{"compound": "Zr6PtZn5", "space_group": "Immm", "method": "DFT-r2SCAN", "ρλ figure of merit along the worst transport axis [×10⁻¹⁶ Ω m²]": 33.0, "spin polarization of the current [%]": 8}
{"compound": "Ir₂NiGa", "space_group": "P4/mmm", "method": "DFT-r2SCAN", "ρλ figure of merit along the worst transport axis [×10⁻¹⁶ Ω m²]": 18.7}
{"compound": "Mg₃ZnGa", "space_group": "C2/m", "method": "DFT-r2SCAN", "ρλ figure of merit along the worst transport axis [×10⁻¹⁶ Ω m²]": 16.9}
{"compound": "BaCa2MgPd", "space_group": "P4/mmm", "method": "DFT-r2SCAN", "ρλ figure of merit along the worst transport axis [×10⁻¹⁶ Ω m²]": 29.7, "spin polarization of the current [%]": 6}